AuMoTi3 (No. 63) / DFT (r2SCAN) / plasma frequency: 2.42 eV / rms Fermi velocity: 2.33 ×10⁵ m/s / resistivity times mean free path: 21.1 ×10⁻¹⁶ Ω m² / lowest plasma frequency: 1.29 eV / highest plasma frequency: 3.04 eV / resistivity times mean free path along best axis: 14.7 ×10⁻¹⁶ Ω m²
Ru2Pt3 (R-3m) / DFT (r2SCAN) / plasma frequency: 7.57 eV / rms Fermi velocity: 5.65 ×10⁵ m/s / resistivity times mean free path: 5.21 ×10⁻¹⁶ Ω m² / lowest plasma frequency: 4.75 eV / highest plasma frequency: 8.65 eV / resistivity times mean free path along best axis: 4.07 ×10⁻¹⁶ Ω m²